monoclinic Cs$_3$K$_2$ThP$_3$ [C2/m] / r2SCAN+rVV10 / E$_{form}$: -0.7 eV/atom
SrTe2O6 [P3] / DFT (r2SCAN) / decomposition energy ΔE$_d$ (compound minus competing phases): 88 meV/atom
orthorhombic Sr$_2$MgAs$_2$ [Cmc2$_1$] / r2SCAN+rVV10 / ρ: 4.07 g/cm3 / decomposition energy ΔE$_d$ (compound minus competing phases): -22 meV/atom / atomisation energy per atom: 3.65 eV/atom
orthorhombic BeB$_2$C$_2$ [Pmmn], compare: mixture / DFT-PBE / volume per atom (PBE): 7.83 Å^3/atom / GGA-PBE formation energy E$_{form}$: -0.097 eV/atom
Cs2Au2Br5I [Fmm2] / PBE+D3 (remark: doubtful: the gap is so narrow that the bands may be inverted) / harmonic average of the effective mass of holes over crystal directions: 0.196 m0
trigonal CaMg$_2$Sb$_2$ [P$\bar{3}$m1], +1% (0001) biaxial strain / hybrid DFT (HSE06) / calculated direct gap E$_g$,dir: 1.800 eV
CaPa2N4 [Fd-3m] / hybrid DFT (HSE06) / calculated E$_g$^dir: 3.58 eV / bandgap calculated with spin–orbit coupling (SOC): 3.19 eV
hexagonal BaSrRu$_2$O$_6$ [P6$_3$/mmc] / DFT (r2SCAN) / maximum atomic magnetic moment μ$_{max}$: 0.87 Bohr magnetons / magnetisation μ$_{0M}$: 0.00 T / Fermi-level spin polarization magnitude: 0.0 % / E(lowest non-FM order) − E(FM): -34 meV per magnetic atom
cubic PtCu$_3$ [Pm$\bar{3}$m], -0.75% (111) biaxial strain / DFT (r2SCAN) / lowest optical phonon frequency at Γ (imaginary shown as negative): 139.6 cm^-1
rhombohedral BiBO$_3$ [R3] / hybrid DFT (HSE06) (remark: without LO-TO splitting) / ω$_{max}$(Γ): 1225 cm^-1
WMoCSi [Pmm2] / DFT-PBE (remark: doubtful: it includes the strain energy of another functional's geometry) / E$_{form}$: 0.0 eV/atom
tetragonal Ti$_2$MoGe$_2$ [P4/mbm] / DFT (r2SCAN) / atomic volume: 16 Å^3/atom
RbLuO2 [R-3m] / DD-r2SCANH with spin-orbit coupling / calculated E$_{gap}$: 6.3 eV
cubic Lu$_3$MgPd$_4$ [Im$\bar{3}$m] / DFT (r2SCAN) / ρ: 10.64 g/cm3 / decomposition energy ΔE$_d$ (compound minus competing phases): 29 meV/atom / atomisation energy per atom: 4.75 eV/atom / total DOS at the Fermi energy: 0.46 per eV per atom
AlB2-type NbB$_2$, ε_[0001] = +1%, uniaxial / MACE-MPA-0 (machine-learned potential) (remark: without LO-TO splitting) / ω$_{max}$(Γ): 768 cm^-1
Al$_2$SeS, two-dimensional crystal, bilayer, 0° twist, Se at the hollow site / PBE+D3(BJ) (remark: doubtful) / VBM depth below vacuum: 5.8 eV